Calculated properties

PBEsol run on B1 BaS, under biaxial strain of -1.6% in the (110) plane finished: lowest zone-centre optic mode frequency (negative when imaginary) = 143.9 cm⁻¹, average high-frequency dielectric constant = 5.108, mean long-wavelength refractive index = 2.260 [lab value: unstrained BaS (B1, rock salt, Fm-3m): refractive index = 2.155 (at 589 nm); unstrained BaS (rock-salt, Fm-3m): electronic permittivity = 4.5]
PBEsol run on PbAs2O6 in P-31m finished: lowest zone-centre optic mode frequency (negative when imaginary) = 84.76 cm⁻¹
r2SCAN run on TiTaN2 in P-6m2 finished: lowest zone-centre optic mode frequency (negative when imaginary) = 173.0 cm⁻¹, phonon contribution to the basal-plane electrical resistivity at 300 K = 49.30 μΩ-cm, c-axis electron-phonon resistivity at 300 K = 19.68 μΩ-cm, EPC constant λ = 0.604, electron mean free path at 300 K = 4.202 nm
PBEsol run on calcite LuBO3 in R-3c finished: lowest zone-centre optic mode frequency (negative when imaginary) = 97.53 cm⁻¹, average lattice thermal conductivity at 300 K = 7.713 W/m-K, lattice contribution to the thermal conductivity normal to the c axis at 300 K = 7.548 W/m-K, lattice contribution to the c-axis thermal conductivity at 300 K = 8.043 W/m-K, isotopically pure lattice thermal conductivity κ_pure at 300 K, averaged over x, y and z = 7.813 W/m-K
PBE run on ZrHfO4 in I-4m2, fixed ZrTiO4 cell (remark: doubtful) finished: lowest zone-centre optic mode frequency (negative when imaginary) = 65.84 cm⁻¹
r2SCAN run on AlB2-type TiB2 in P6/mmm, +2% biaxial strain in the (0001) plane finished: lowest zone-centre optic mode frequency (negative when imaginary) = 502.6 cm⁻¹, phonon contribution to the basal-plane electrical resistivity at 300 K = 7.509 μΩ-cm, c-axis electron-phonon resistivity at 300 K = 8.782 μΩ-cm, EPC constant λ = 0.111, electron mean free path at 300 K = 37.41 nm [lab value: unstrained TiB2 (P6/mmm): resistivity = 6.7 μΩ cm (single crystal, 298 K, 16.5 and 90 deg to growth axis), resistivity = 6.5 μΩ cm (single crystal, along c, 293 K)]
PET-OMat-S (machine-learned potential) run on CoRu3Si8 in R-3m finished: lowest zone-centre optic mode frequency (negative when imaginary) = 73.62 cm⁻¹
PET-OMat-S (machine-learned potential) run on Nb2TiVO8 in C2/m finished: lowest zone-centre optic mode frequency (negative when imaginary) = -88.24 cm⁻¹
PET-OMat-S (machine-learned potential) run on HfSnTiN3 in I4mm finished: lowest zone-centre optic mode frequency (negative when imaginary) = 92.60 cm⁻¹
PBE run on TiWRuAl in F-43m finished: lowest zone-centre optic mode frequency (negative when imaginary) = 29.77 cm⁻¹
PBEsol run on MoRu2Al in Fm-3m finished: lowest zone-centre optic mode frequency (negative when imaginary) = 149.1 cm⁻¹
PBEsol run on fluorite-type AuGa2, at p = 5 GPa finished: lowest zone-centre optic mode frequency (negative when imaginary) = 158.1 cm⁻¹, EPC constant λ = 0.475, electron mean free path at 300 K = 13.18 nm [lab value: AuGa2 (fluorite, Fm-3m) at ambient pressure: electron–phonon coupling constant = 0.442 (single crystal, by McMillan's formula, from measured Tc, assuming mu* = 0.1)]
PET-OMAD-S (machine-learned potential) run on Sc2Ge in P6_3/mmc finished: lowest zone-centre optic mode frequency (negative when imaginary) = 127.2 cm⁻¹
PBEsol run on MgZnTe2 in P3m1 finished: lowest zone-centre optic mode frequency (negative when imaginary) = 36.53 cm⁻¹, average lattice thermal conductivity at 300 K = 7.487 W/m-K, lattice contribution to the thermal conductivity normal to the c axis at 300 K = 7.778 W/m-K, lattice contribution to the c-axis thermal conductivity at 300 K = 6.905 W/m-K, isotopically pure lattice thermal conductivity κ_pure at 300 K, averaged over x, y and z = 7.708 W/m-K
Stillinger-Weber (force field) run on HgZnS2 in P63mc finished: lowest zone-centre optic mode frequency (negative when imaginary) = 39.14 cm⁻¹
PBEsol run on B1 SrSe, under biaxial strain of +3% in the (001) plane finished: lowest zone-centre optic mode frequency (negative when imaginary) = 107.5 cm⁻¹, average lattice thermal conductivity at 300 K = 9.093 W/m-K, lattice contribution to the thermal conductivity normal to the c axis at 300 K = 7.381 W/m-K, lattice contribution to the c-axis thermal conductivity at 300 K = 12.52 W/m-K, isotopically pure lattice thermal conductivity κ_pure at 300 K, averaged over x, y and z = 9.471 W/m-K
GFN1-xTB (tight binding) run on InAl2P2As in P3m1 finished: lowest zone-centre optic mode frequency (negative when imaginary) = 40.98 cm⁻¹
PET-MAD-S 1.6 (machine-learned potential) run on MoSTe, nanosheet, biaxially strained in plane by -1.5% finished: lowest zone-centre optic mode frequency (negative when imaginary) = 157.5 cm⁻¹
PBEsol run on MgGeN2 in P3m1, +0.8% biaxial strain in the (0001) plane finished: lowest zone-centre optic mode frequency (negative when imaginary) = 156.7 cm⁻¹, average lattice thermal conductivity at 300 K = 50.17 W/m-K, lattice contribution to the thermal conductivity normal to the c axis at 300 K = 56.85 W/m-K, isotopically pure lattice thermal conductivity κ_pure at 300 K, averaged over x, y and z = 55.48 W/m-K
SevenNet-l3i5 (machine-learned potential) run on GaAlSb2 in C222 finished: lowest zone-centre optic mode frequency (negative when imaginary) = 42.65 cm⁻¹
PBE+D3(BJ) run on NaZn3 in Pm-3m finished: lowest zone-centre optic mode frequency (negative when imaginary) = 83.65 cm⁻¹
PBEsol run on LiAlSi in F-43m, biaxially strained by +2% in the (110) plane, cell otherwise fixed finished: lowest zone-centre optic mode frequency (negative when imaginary) = 326.0 cm⁻¹
PBEsol run on Zn2SSe in P-4m2, +1.5% biaxial strain in the (001) plane finished: lowest zone-centre optic mode frequency (negative when imaginary) = 78.49 cm⁻¹, average high-frequency dielectric constant = 6.783, mean long-wavelength refractive index = 2.604
PET-OMat-S+D3(BJ) (machine-learned potential) run on GaAl2P2N in I-4m2 finished: lowest zone-centre optic mode frequency (negative when imaginary) = 104.0 cm⁻¹, average lattice thermal conductivity at 300 K = 29.70 W/m-K, lattice contribution to the thermal conductivity normal to the c axis at 300 K = 34.36 W/m-K, isotopically pure lattice thermal conductivity κ_pure at 300 K, averaged over x, y and z = 30.29 W/m-K